formula	symmetry	theory	remark	result	lab value
NbSi4TiW2	Pmm2	PBEsol+DMFT	-	electronic specific heat coefficient 9.000 mJ/(mol K²)	-
ScMg2Au3	P-3m1	DFT-r2SCAN	-	E_hull 8 meV per atom; cohesive energy 3.67 eV per atom; electronic DOS g(E_F) 0.42 per eV per atom; unenhanced Sommerfeld coefficient γ 5.88 mJ/(mol K²); ρ_calc 10.45 g/cm3; formation energy E_f calculated with spin–orbit coupling (SOC) -0.736 eV per atom	-
BGa8Ir4	I41/acd	DFT-r2SCAN	-	E_hull 0.0 meV per atom; cohesive energy 4.92 eV per atom; electronic DOS g(E_F) 0.29 per eV per atom; unenhanced Sommerfeld coefficient γ 9.0 mJ/(mol K²); ρ_calc 11.57 g/cm3; formation energy E_f calculated with spin–orbit coupling (SOC) -0.487 eV per atom	-
LaMgSn2	I-42m	DFT-r2SCAN	-	heat capacity C_v at 50 K 47.2 J/(mol K); heat capacity C_v at 100 K 78.8 J/(mol K); heat capacity C_v at 200 K 93.6 J/(mol K); heat capacity C_v at 298 K 96.8 J/(mol K); heat capacity C_v at 600 K 99.2 J/(mol K); heat capacity C_v at 1000 K 99.6 J/(mol K)	-
AgHf2Mo	Fm-3m	DFT-PBEsol	-	lowest q = 0 optical phonon frequency ν_opt (minus sign if imaginary) 140.0 cm^-1; isotropically averaged linear thermal expansion coefficient (TEC) at 300 K 8.085 ppm/°C; average Grüneisen parameter at 300 K 1.718; C_p at 300 K 99.44 J/(mol K); S(298.15 K) 155.60 J/(mol K)	-
amorphous Si–B–C–N (11 at.% Si, 30 at.% B, 35 at.% C and 24 at.% N, ρ = 2.765 g/cm³)	-	r2SCAN+rVV10	a learned potential made the glass	vibrational entropy at 300 K 0.850 k_B per atom; E_ZPE 138 meV per atom	-
Na2S5Si2	Cmcm	DFT-r2SCAN	-	vibrational entropy at 50 K 35.1 J/(mol K); vibrational entropy at 100 K 94.5 J/(mol K); vibrational entropy at 200 K 192.6 J/(mol K); vibrational entropy at 298 K 264.6 J/(mol K); vibrational entropy at 600 K 408.6 J/(mol K); vibrational entropy at 1000 K 520.2 J/(mol K)	-
Ni3Si2	Cmcm	DFT-r2SCAN	-	E_hull 3 meV per atom; cohesive energy 5.16 eV per atom; electronic DOS g(E_F) 0.29 per eV per atom; unenhanced Sommerfeld coefficient γ 3.45 mJ/(mol K²); ρ_calc 6.94 g/cm3	Ni3Si2 (orthorhombic, Cmc21): density = 6.75 g/cm³
AgAuPt2	R3m	DFT-r2SCAN	-	E_hull 37 meV per atom; cohesive energy 4.42 eV per atom; electronic DOS g(E_F) 0.64 per eV per atom; unenhanced Sommerfeld coefficient γ 6.00 mJ/(mol K²); ρ_calc 17.84 g/cm3; formation energy E_f calculated with spin–orbit coupling (SOC) -0.012 eV per atom	-
Fe3Ni4Zr2	C2/m	DFT-r2SCAN	-	E_hull 57 meV per atom; cohesive energy 5.14 eV per atom; electronic DOS g(E_F) 0.71 per eV per atom; unenhanced Sommerfeld coefficient γ 15.12 mJ/(mol K²); ρ_calc 8.12 g/cm3	-
AgMg8Zn2	Immm	DFT-r2SCAN	-	E_hull 35 meV per atom; cohesive energy 1.83 eV per atom; electronic DOS g(E_F) 0.30 per eV per atom; unenhanced Sommerfeld coefficient γ 7.7 mJ/(mol K²); ρ_calc 3.29 g/cm3	-
CrTi3Se6	R-3	DFT-r2SCAN	-	E_hull 0.0 meV per atom; cohesive energy 4.50 eV per atom; electronic DOS g(E_F) 0.48 per eV per atom; unenhanced Sommerfeld coefficient γ 11.4 mJ/(mol K²); ρ_calc 5.41 g/cm3	-